First-principles data

Formula & Space group & Method & Resistivity times mean free path along worst axis [×10⁻¹⁶ Ω m²] \\
\hline
Ca8Mg & I4/mmm & DFT-r2SCAN & 20.4 \\